formula	method	result
tetragonal LaCuOSe (101) on a tetragonal Ca₃BN₃ (110) substrate	r2SCAN+rVV10 with HSE06 band edges	valence band offset (film relative to the substrate) -0.19 eV; conduction band offset (film relative to the substrate) 1.15 eV
orthorhombic CaCl₂ (010) on a triclinic HfZrO₄ (110) [baddeleyite (110)] substrate	r2SCAN+rVV10 with HSE06 band edges	valence band offset (film relative to the substrate) -1.49 eV; conduction band offset (film relative to the substrate) 0.18 eV
rhombohedral KLuS₂ (0001) on a tetragonal CuAlSe₂ (101) substrate, fit 2	r2SCAN+rVV10 with HSE06 band edges	valence band offset (film relative to the substrate) 1.59 eV; conduction band offset (film relative to the substrate) 2.57 eV
I4/mmm Th2N2Te(101) on P63mc InN(10-10)	r2SCAN+rVV10 with HSE06 band edges	valence band offset (film relative to the substrate) 1.24 eV; conduction band offset (film relative to the substrate) 2.60 eV
monoclinic Ba₃P₁₄ (101̄) on a hexagonal BaAgSb (101̄2) substrate	r2SCAN+rVV10 with HSE06 band edges	valence band offset (film relative to the substrate) -2.15 eV; conduction band offset (film relative to the substrate) -0.07 eV
tetragonal Pb₂ZrTiO₆ (100) [perovskite (110)] on a tetragonal CdSiAs₂ (110) substrate	r2SCAN+rVV10 with HSE06 band edges	valence band offset (film relative to the substrate) -2.16 eV
Ama2 Sr2SnS4(100) on Pnma YAlO3(100)	r2SCAN+rVV10 with HSE06 band edges	valence band offset (film relative to the substrate) 1.69 eV; conduction band offset (film relative to the substrate) -2.08 eV
P42/mnm SnO2(100) on R-3c AlF3(01-12)	r2SCAN+rVV10 with HSE06 band edges	valence band offset (film relative to the substrate) 2.14 eV; conduction band offset (film relative to the substrate) -5.75 eV